Calculations on RaBaPb2 in Amm2 with PET-MAD, harmonic (on a structure that the potential relaxed and DFT didn't) yield an edge ratio ν_high/ν_low of the lowest-lying vibrational band gap predicted by an ML potential (1 for a gapless spectrum) of 1.09, a zero-point energy from a machine-learned potential of 11.4 meV atom⁻¹, a vibrational entropy at 298 K from a machine-learning potential of 228.0 J/(mol K) and a harmonic phonon heat capacity at 298 K calculated with a machine-learned potential of 98.8 J/(mol K).
Calculations on Y2Zr3O9 in P1 with a learned potential, harmonic, on a structure that the potential relaxed and DFT didn't yield an edge ratio ν_high/ν_low of the lowest-lying vibrational band gap predicted by an ML potential (1 for a gapless spectrum) of 1, a zero-point energy from a machine-learned potential of 67.0 meV atom⁻¹ and a vibrational entropy at 298 K from a machine-learning potential of 256 J/(mol K).
With PET-OMat, harmonic (on a structure that the potential relaxed and DFT didn't), we obtain for CoO2 in Pbcn an edge ratio ν_high/ν_low of the lowest-lying vibrational band gap predicted by an ML potential (1 for a gapless spectrum) of 1.07, a zero-point energy from a machine-learned potential of 77.4 meV atom⁻¹, a vibrational entropy at 298 K from a machine-learning potential of 42.0 J/(mol K) and a harmonic phonon heat capacity at 298 K calculated with a machine-learned potential of 53.4 J/(mol K).
Calculations on Li2GeSiO5 in Cm with a learned potential, harmonic, on a structure that the potential relaxed and DFT didn't yield an edge ratio ν_high/ν_low of the lowest-lying vibrational band gap predicted by an ML potential (1 for a gapless spectrum) of 1.04, a zero-point energy from a machine-learned potential of 87.5 meV atom⁻¹ and a vibrational entropy at 298 K from a machine-learning potential of 146.7 J/(mol K).
Calculations on NaMnFeAs2 in P4_2/mmc (element: Na) with a learned potential, harmonic, on a structure that the potential relaxed and DFT didn't yield an edge ratio ν_high/ν_low of the lowest-lying vibrational band gap predicted by an ML potential (1 for a gapless spectrum) of 1.05, a zero-point energy from a machine-learned potential of 30.0 meV atom⁻¹, a vibrational entropy at 298 K from a machine-learning potential of 175.5 J/(mol K), a MLIP-predicted mean sodium phonon frequency of 122 cm^-1 and a one-dimensional root-mean-square displacement of sodium at 298 K (MLIP) of 0.162 angstrom.
Calculations on Sr2CdZrO5 in Ima2 with PET-MAD, harmonic (on a structure that the potential relaxed and DFT didn't) yield an edge ratio ν_high/ν_low of the lowest-lying vibrational band gap predicted by an ML potential (1 for a gapless spectrum) of 1, a zero-point energy from a machine-learned potential of 50.8 meV atom⁻¹, a vibrational entropy at 298 K from a machine-learning potential of 234.0 J/(mol K) and a harmonic phonon heat capacity at 298 K calculated with a machine-learned potential of 189.0 J/(mol K).
With PET-MAD, harmonic (on a structure that the potential relaxed and DFT didn't), we obtain for Li2NH in Cmcm an edge ratio ν_high/ν_low of the lowest-lying vibrational band gap predicted by an ML potential (1 for a gapless spectrum) of 1.18, a zero-point energy from a machine-learned potential of 131.7 meV atom⁻¹, a vibrational entropy at 298 K from a machine-learning potential of 48.4 J/(mol K) and a harmonic phonon heat capacity at 298 K calculated with a machine-learned potential of 61.2 J/(mol K).
With a learned potential, harmonic, on a structure that the potential relaxed and DFT didn't, we obtain for KNa2BeF5 in I4/mcm (element: Na) an edge ratio ν_high/ν_low of the lowest-lying vibrational band gap predicted by an ML potential (1 for a gapless spectrum) of 1.08, a zero-point energy from a machine-learned potential of 54.0 meV atom⁻¹, a vibrational entropy at 298 K from a machine-learning potential of 231.3 J/(mol K) and a MLIP-predicted mean sodium phonon frequency of 168 cm^-1.
Calculations on K2Ba3S6 in Pmm2 with PET-MAD, harmonic (on a structure that the potential relaxed and DFT didn't) yield an edge ratio ν_high/ν_low of the lowest-lying vibrational band gap predicted by an ML potential (1 for a gapless spectrum) of 1.93, a zero-point energy from a machine-learned potential of 27.8 meV atom⁻¹, a vibrational entropy at 298 K from a machine-learning potential of 414 J/(mol K) and a harmonic phonon heat capacity at 298 K calculated with a machine-learned potential of 260 J/(mol K).
With a learned potential, harmonic, on a structure that the potential relaxed and DFT didn't, we obtain for Nb2WGe2 in P4/mbm (element: Ge) an edge ratio ν_high/ν_low of the lowest-lying vibrational band gap predicted by an ML potential (1 for a gapless spectrum) of 1.08, a zero-point energy from a machine-learned potential of 33.2 meV atom⁻¹, a vibrational entropy at 298 K from a machine-learning potential of 162.5 J/(mol K), a MLIP-predicted mean germanium phonon frequency of 223 cm^-1 and a one-dimensional root-mean-square displacement of germanium at 298 K (MLIP) of 0.063 angstrom.
Calculations on C3H4SeS in P-1 with a learned potential, harmonic, on a structure that the potential relaxed and DFT didn't yield an edge ratio ν_high/ν_low of the lowest-lying vibrational band gap predicted by an ML potential (1 for a gapless spectrum) of 1.34, a zero-point energy from a machine-learned potential of 178.9 meV atom⁻¹ and a vibrational entropy at 298 K from a machine-learning potential of 153.0 J/(mol K).
With a learned potential, harmonic, on a structure that the potential relaxed and DFT didn't, we obtain for HfBeGe in P6_3/mmc (element: Ge) an edge ratio ν_high/ν_low of the lowest-lying vibrational band gap predicted by an ML potential (1 for a gapless spectrum) of 1.17, a zero-point energy from a machine-learned potential of 53.4 meV atom⁻¹, a vibrational entropy at 298 K from a machine-learning potential of 75.9 J/(mol K), a MLIP-predicted mean germanium phonon frequency of 210 cm^-1 and a one-dimensional root-mean-square displacement of germanium at 298 K (MLIP) of 0.061 angstrom.